DFT results

tetragonal barium cadmium hydride Ba2CdH6 [I4/mmm, tetragonal] was studied in HSE06, where its unit-cell volume equals 268.0 Å³ and its number of formula units Z equals 2.
hexagonal boron monoarsenide [P63/mmc, hexagonal] was studied in GFN1-xTB (tight binding), where its unit-cell volume (4 atoms) equals 68.37 Å³ and its volume per atom equals 17.09 Å³.
tetragonal hafnium titanium ruthenium nitride HfTiRuN3 [I4mm, tetragonal] was studied in r²SCAN+SOC, where its unit-cell volume equals 125.7 Å³ and its number of atoms in the cell equals 12.
Within HSEsol+SOC, trigonal tin bismuth selenide Sn3Bi2Se6 [P-31m, trigonal] is found to have a unit-cell volume (11 atoms) of 312.8 Å³.
Within HSE06, orthorhombic Zn4SSe2Te [Pmm2, orthorhombic] is found to have a unit-cell volume of 189.2 Å³ and a number of atoms in the cell of 8.
YNiSi2 [R-3m] was studied in r2SCAN, where its unit-cell volume (hexagonal axes, Z = 3) equals 197.2 Å³.
Within r2SCAN, orthorhombic intermetallic Ca13Ni2Zn2 [Immm, orthorhombic] is found to have a unit-cell volume of 1117 Å³, a number of atoms in the cell of 34 and a volume per atom of 32.84 Å³.
orthorhombic intermetallic Tm2Fe2CoGa9 [Cmcm, orthorhombic] was studied in PBE, where its unit-cell volume (Z = 4) equals 884.8 Å³.
Within PBEsol, tetragonal intermetallic ZrHf2Ta2Co [I-4m2, tetragonal] is found to have a unit-cell volume (24 atoms) of 435.2 Å³.
Within MS1, tetragonal rubidium gold iodide Rb3AuI2 [I4/mmm, tetragonal] is found to have a unit-cell volume of 607.1 Å³ and a number of formula units Z of 2.
tetragonal BaGe2Te2Se3 [I41/amd, tetragonal] was studied in r²SCAN+rVV10, where its unit-cell volume (64 atoms) equals 2020 Å³.
orthorhombic Ti3Ir2NiIn2Si [Ama2, orthorhombic] was studied in PBEsol, where its unit-cell volume (36 atoms) equals 550.9 Å³ and its volume per atom equals 15.30 Å³.
Within PBEsol, tetragonal gold silver sulfide AuAg2S2 [I4/mmm, tetragonal] is found to have a unit-cell volume of 198.0 Å³ and a number of formula units Z of 2.
Within PBE, L12 scandium trialuminide is found to have a unit-cell volume of 69.07 Å³, a number of formula units Z of 1 and a volume per atom of 17.27 Å³.
orthorhombic lithium thulium magnesium sulfide LiTmMgS3 [Imm2, orthorhombic] was studied in r²SCAN+rVV10, where its unit-cell volume equals 224.8 Å³ and its number of atoms in the cell equals 12.
Within r²SCAN+rVV10, Sn3NbS2Se3 [P3m1] is found to have a unit-cell volume (Z = 1) of 220.4 Å³.
monoclinic In5GaP3Sb3 [Pm, monoclinic] was studied in PET-MAD-S 1.6 (machine-learned potential), where its unit-cell volume equals 349.1 Å³ and its number of formula units Z equals 1.
trigonal titanium tungsten oxide TiW2O8 [P-3m1, trigonal] was studied in PET-OMat-S+D3(BJ) (machine-learned potential), where its unit-cell volume equals 175.7 Å³ and its number of formula units Z equals 1.
neighborite (sodium magnesium trifluoride) was studied in revPBE, where its unit-cell volume equals 246.8 Å³, its number of formula units Z equals 4 and its volume per atom equals 12.34 Å³.
Within PBE+D3(BJ), rhombohedral lanthanum(III) iodide [R-3, rhombohedral] is found to have a unit-cell volume (hexagonal axes) of 1107 Å³ and a number of formula units Z of 6.
tetragonal zirconium tin oxide ZrSnO4 [P-4m2, tetragonal] was studied in rigid-ion Morse (force field) (remark: doubtful), where its unit-cell volume equals 65.68 Å³ and its number of formula units Z equals 1.
triclinic GaZn2SbSO5 [P1, triclinic] was studied in r2SCAN, where its unit-cell volume (10 atoms) equals 122.3 Å³.
orthorhombic intermetallic Y2CoIrAl4 [Amm2, orthorhombic] was studied in r2SCAN, where its unit-cell volume (Z = 2) equals 294.2 Å³.
hexagonal hafnium platinum silicide HfPtSi [P-62m, hexagonal] was studied in r2SCAN, where its unit-cell volume (Z = 3) equals 144.5 Å³.